Formula & Space group & Case & Theory & Remark & Result \\
\hline
BrILu2S2 & #25 & - & HSE06+D3(BJ) & - & lowest q = 0 optical phonon frequency ν_opt (minus sign if imaginary) 43.73 cm⁻¹ \\
β-thallium(I) tellurite & - & - & r²SCAN+rVV10 & - & elastic modulus c11 47.6 GPa; elastic modulus c12 24.9 GPa; elastic modulus c13 11.7 GPa; elastic modulus c22 40.6 GPa; elastic modulus c23 21.4 GPa; elastic modulus c33 35.9 GPa \\
LaAu4In3 & R-3m & - & r2SCAN meta-GGA & - & bare Drude plasma energy 5.27 eV; minimum unscreened plasma energy over polarizations 3.67 eV; position of the lowest plasmon resonance 11.68 eV; plasmonic quality factor −ε_1/ε_2 at 633 nm 0.37; solar absorptance α_s (opaque) 31 %; visible light transmittance of a 10 nm film 17 % \\
MnNbRuSn & #216 & - & r2SCAN meta-GGA & - & cell volume per atom 16.2 Å^3/atom \\
ordered Mg0.5Cd0.5Se & #8 & - & r²SCAN+rVV10 and r²SCAN & - & frequency of the most intense Raman mode 53 cm⁻¹; area % of the strongest Raman peak 35; differential Raman cross section per unit volume of the strongest line 150 ×10⁻⁹ per cm per sr; total Raman scattering efficiency S 440 ×10⁻⁹ per cm per sr; Tr(ε_∞)/3 5.14 \\
Al13Zn16 & #217 & - & r2SCAN meta-GGA & - & D(E_F) 0.26 per eV per atom \\
chalcopyrite magnesium silicon diphosphide & - & gap: HSE06, wavelength: 589, thickness: 500 & r²SCAN with independent particles and HSE06's gap, at long wavelengths & - & n(0) (IPA) 2.77; long-wavelength birefringence in the independent-particle approximation 0.025 \\
spinel magnesium scandium selenide & #227 & lithium-on-magnesium substitution, optimal growth conditions for forming the defect & r²SCAN with HSE06 band edges & - & E_form (E_F at midgap) 0.05 eV \\
La2STe2 & #72 & - & HSE06 hybrid DFT & - & computed E_g 0.76 eV \\
BNiSe3 & #12 & at a temperature of 600 K & r²SCAN+rVV10 & - & lattice thermal conductivity along the a axis 25 W/mK; phonon thermal conductivity along b 22 W/mK; c-axis phonon thermal conductivity k_ph 3.4 W/mK \\
InGaF6 & R-3 & neutral Ga vacancy, Ga-rich & r2SCAN meta-GGA & - & formation energy E_f 14.79 eV \\
Ga4O9Sr3 & #2 & strontium on the gallium site, Wyckoff position 2i (0.25, 0.75, 0.44) & HSE06 hybrid DFT & - & zero-phonon line (ZPL) for electron capture at q = 0 2.71 eV; Franck-Condon shift d_FC for capture of an electron by a center of charge 0 1.33 eV; average phonon energy for electron capture in charge state 0 46 meV; lower-bound Huang-Rhys factor for capture of an electron by the defect with charge 0 28.9; classical ΔE_b for nonradiative electron capture at charge 0 0.36 eV; emission maximum assuming radiative electron capture by a center of charge 0 1.38 eV \\
Y8Rh5C12 & C2/m & - & r2SCAN meta-GGA & - & elastic modulus c11 246 GPa; elastic modulus c12 57.3 GPa; elastic modulus c13 107 GPa; elastic modulus c22 180 GPa; elastic modulus c23 60.3 GPa; elastic modulus c33 203 GPa \\
BeMgO4Zn2(102) slab & #121 & - & r2SCAN meta-GGA & - & surface energy σ 1.27 J m⁻² \\
AlBaFO4Sr2 & #140 & at a temperature of 600 K & r2SCAN meta-GGA & - & lattice thermal conductivity along the a axis 1.8 W/mK; phonon thermal conductivity along b 1.8 W/mK; c-axis phonon thermal conductivity k_ph 1.9 W/mK \\
MgO6TiW & #163 & - & r2SCAN meta-GGA & has imaginary modes & wavenumber of the most imaginary phonon mode -112 cm⁻¹; upper limit of the phonon spectrum 814 cm⁻¹ \\